First-principles data

potassium copper chromium selenide (K₂CuCrSe₄) in Fddd, no. 70; r2SCAN+rVV10; convex hull distance ΔE_hull: 77 meV per atom; energy of cohesion: 3.41 eV/atom; DOS at EF: 0.41 per eV per atom; unenhanced Sommerfeld coefficient γ: 7.68 mJ/(mol K²); crystal density: 4.03 g/cm³